Computed values

monoclinic Y4AuAsTe2 (P2/m, #10) by r2SCAN+rVV10 -> energy above hull 63 meV/atom, cohesive energy 5.13 eV/atom, states at Fermi level 0.62 per eV per atom, unenhanced Sommerfeld coefficient 11.60 mJ/(mol K²), density 6.76 g/cm³, formation energy with spin-orbit coupling -1.483 eV/atom
MgHfPdIn (F-43m) by r2SCAN -> energy above hull 102 meV/atom, cohesive energy 4.04 eV/atom, states at Fermi level 0.38 per eV per atom, unenhanced Sommerfeld coefficient 3.56 mJ/(mol K²), density 9.26 g/cm³, formation energy with spin-orbit coupling -0.395 eV/atom
monoclinic Ag3GeI2F6 (C2/m, #12) by r2SCAN -> energy above hull 27 meV/atom, cohesive energy 3.25 eV/atom, states at Fermi level 0.47 per eV per atom, unenhanced Sommerfeld coefficient 13.3 mJ/(mol K²), density 5.62 g/cm³, formation energy with spin-orbit coupling -1.563 eV/atom
Ca4Zn2N (I41/amd) by r2SCAN -> energy above hull 43 meV/atom, cohesive energy 2.78 eV/atom, states at Fermi level 0.46 per eV per atom, unenhanced Sommerfeld coefficient 7.56 mJ/(mol K²), density 3.07 g/cm³
hexagonal SrPdZn (P63/mmc, #194) by r2SCAN -> energy above hull 0.0 meV/atom, cohesive energy 3.03 eV/atom, states at Fermi level 0.40 per eV per atom, unenhanced Sommerfeld coefficient 2.82 mJ/(mol K²), density 6.00 g/cm³
tetragonal La15In4Ga (P4/mmm, #123) by r2SCAN -> energy above hull 21 meV/atom, cohesive energy 3.94 eV/atom, states at Fermi level 1.26 per eV per atom, unenhanced Sommerfeld coefficient 59.2 mJ/(mol K²), density 6.74 g/cm³
trigonal SrCaMg2Sn2 (P3m1, #156) by r2SCAN -> energy above hull 50 meV/atom, cohesive energy 2.91 eV/atom, states at Fermi level 0.08 per eV per atom, unenhanced Sommerfeld coefficient 1.08 mJ/(mol K²), density 4.04 g/cm³, formation energy with spin-orbit coupling -0.610 eV/atom
hexagonal ZrNi2Zn (P63/mmc, #194) by r2SCAN -> energy above hull 0.0 meV/atom, cohesive energy 4.55 eV/atom, states at Fermi level 0.58 per eV per atom, unenhanced Sommerfeld coefficient 5.48 mJ/(mol K²), density 7.98 g/cm³
MgZr9In2 (P4/mmm) by r2SCAN -> energy above hull 17 meV/atom, cohesive energy 5.00 eV/atom, states at Fermi level 0.92 per eV per atom, unenhanced Sommerfeld coefficient 26.0 mJ/(mol K²), density 6.66 g/cm³
orthorhombic ScNiGe (Pnma, #62) by r2SCAN -> energy above hull 0.0 meV/atom, cohesive energy 5.04 eV/atom, states at Fermi level 0.43 per eV per atom, unenhanced Sommerfeld coefficient 3.06 mJ/(mol K²), density 6.34 g/cm³
tetragonal Mg30ZnAlO32 (P4/mmm, #123) by r2SCAN -> energy above hull 58 meV/atom, cohesive energy 5.19 eV/atom, states at Fermi level 0.07 per eV per atom, unenhanced Sommerfeld coefficient 10.2 mJ/(mol K²), density 3.69 g/cm³
LaPd7Zn5 (Imm2) by r2SCAN -> energy above hull 80 meV/atom, cohesive energy 3.66 eV/atom, states at Fermi level 0.31 per eV per atom, unenhanced Sommerfeld coefficient 9.5 mJ/(mol K²), density 9.84 g/cm³
CoCrI6 (C2/c) by r2SCAN+U+rVV10 -> energy above hull 72 meV/atom, states at Fermi level 0.86 per eV per atom, unenhanced Sommerfeld coefficient 16.32 mJ/(mol K²), density 5.41 g/cm³, formation energy with spin-orbit coupling -0.321 eV/atom
trigonal YbCd(OH)2Br2 (P3m1, #156) by r2SCAN+rVV10 -> energy above hull 67 meV/atom, cohesive energy 3.77 eV/atom, states at Fermi level 0.40 per eV per atom, unenhanced Sommerfeld coefficient 7.60 mJ/(mol K²), density 5.98 g/cm³, formation energy with spin-orbit coupling -1.649 eV/atom
Ti4InAlN2 (P-6m2) by r2SCAN -> energy above hull 6 meV/atom, cohesive energy 5.53 eV/atom, states at Fermi level 0.48 per eV per atom, unenhanced Sommerfeld coefficient 9.12 mJ/(mol K²), density 5.48 g/cm³
tetragonal RuPd4 (I4/m, #87) by r2SCAN -> energy above hull 114 meV/atom, cohesive energy 4.43 eV/atom, states at Fermi level 1.04 per eV per atom, unenhanced Sommerfeld coefficient 12.25 mJ/(mol K²), density 11.78 g/cm³
Y8RuCu2 (C2/m) by r2SCAN -> energy above hull 32 meV/atom, cohesive energy 4.44 eV/atom, states at Fermi level 0.64 per eV per atom, unenhanced Sommerfeld coefficient 16.6 mJ/(mol K²), density 5.50 g/cm³
monoclinic Mn12Rh4N (P2/m, #10) by r2SCAN -> energy above hull 15 meV/atom, cohesive energy 4.21 eV/atom, states at Fermi level 0.44 per eV per atom, unenhanced Sommerfeld coefficient 17.7 mJ/(mol K²), density 7.78 g/cm³
tetragonal Ti2NbPd (P4/mmm, #123) by r2SCAN -> energy above hull 16 meV/atom, cohesive energy 5.30 eV/atom, states at Fermi level 0.78 per eV per atom, unenhanced Sommerfeld coefficient 7.32 mJ/(mol K²), density 7.47 g/cm³
ZrPdAgAl (F-43m) by r2SCAN -> energy above hull 86 meV/atom, cohesive energy 4.58 eV/atom, states at Fermi level 0.37 per eV per atom, unenhanced Sommerfeld coefficient 3.44 mJ/(mol K²), density 8.02 g/cm³
hexagonal LaPt3Cu2 (P6/mmm, #191) by r2SCAN -> energy above hull 0.0 meV/atom, cohesive energy 5.54 eV/atom, states at Fermi level 0.43 per eV per atom, unenhanced Sommerfeld coefficient 6.12 mJ/(mol K²), density 13.59 g/cm³, formation energy with spin-orbit coupling -0.731 eV/atom
CsPaSe2 (P21/m) by r2SCAN+rVV10 -> energy above hull 55 meV/atom, cohesive energy 4.77 eV/atom, states at Fermi level 0.50 per eV per atom, unenhanced Sommerfeld coefficient 4.68 mJ/(mol K²), density 6.75 g/cm³, formation energy with spin-orbit coupling -1.503 eV/atom
tetragonal Y2ScPt7P3 (I-4m2, #119) by r2SCAN -> energy above hull 0.0 meV/atom, cohesive energy 6.02 eV/atom, states at Fermi level 0.35 per eV per atom, unenhanced Sommerfeld coefficient 10.8 mJ/(mol K²), density 12.6 g/cm³, formation energy with spin-orbit coupling -1.206 eV/atom
EuMnNH2 (P4/mmm) by r2SCAN -> energy above hull 0.0 meV/atom, cohesive energy 3.67 eV/atom, states at Fermi level 0.44 per eV per atom, unenhanced Sommerfeld coefficient 5.15 mJ/(mol K²), density 7.25 g/cm³